rev-vdW-DF2 run on SnZn₂SeTe₂ (space group P3m1) finished: unit cell volume = 147.7 Å³, number of atoms in the cell = 6